DFT results

With GGA-PBE, we obtain for Li8OS3 [Pm-3m] a conventional cell volume (Z = 1) of 162.2 Å³. Calculations on MnRh2Sb [I4/mmm] with r²SCAN yield a conventional cell volume (Z = 2) of 122.4 Å³ and a volume per atom of 15.30 Å³. With PET-OMat-S (machine-learned potential), we obtain for AgS2Sc [P3m1] a conventional cell volume (4 atoms) of 84.58 Å³. Calculations on CoMn4Ni3 [Im-3m] with GGA-PBEsol yield a conventional cell volume of 187.7 Å³ and a number of formula units Z of 2. With r²SCAN+U+rVV10, we obtain for Ca2O8V3 [C2/m] a conventional cell volume of 309.9 Å³ and a number of formula units Z of 2. Calculations on AuBa2Pt [R3m] with r²SCAN+SOC yield a conventional cell volume (hexagonal axes) of 482.0 Å³ and a number of formula units Z of 3. With r²SCAN, we obtain for B2Fe5Ni3Y2 [P6mm] a conventional cell volume (12 atoms) of 154.7 Å³ and a volume per atom of 12.89 Å³. With MS1, we obtain for H6IrKNaRb [F-43m] a conventional cell volume (Z = 4) of 592.4 Å³. Calculations on 1T-CCl2Sc2 [P-3m1] with r²SCAN+rVV10 yield a conventional cell volume (5 atoms) of 90.15 Å³. With GGA-PBEsol, we obtain for Fe5AlS8 [F-43m] a conventional cell volume of 799.1 Å³, a number of atoms in the cell of 56 and a volume per atom of 14.27 Å³. Calculations on Au12CuZn3 [Im-3m] with r²SCAN yield a conventional cell volume (Z = 2) of 530.0 Å³ and a volume per atom of 16.56 Å³. With r²SCAN, we obtain for MoWV4 [F-43m] a conventional cell volume of 338.5 Å³ and a number of formula units Z of 4. With PET-OMat-S (machine-learned potential), we obtain for LiPbRhTi [F-43m] a conventional cell volume of 262.2 Å³ and a number of atoms in the cell of 16. Calculations on B4CaY [P6/mmm] with GGA-PBEsol yield a conventional cell volume of 71.55 Å³, a number of formula units Z of 1 and a volume per atom of 11.93 Å³. With r²SCAN, we obtain for BiPbRh2 [P-6m2] a conventional cell volume of 83.16 Å³, a number of atoms in the cell of 4 and a volume per atom of 20.79 Å³. Calculations on Cd3HgSe4 [R3m] with HSE yield a conventional cell volume (hexagonal axes) of 698.7 Å³, a number of formula units Z of 3 and a volume per atom of 29.11 Å³.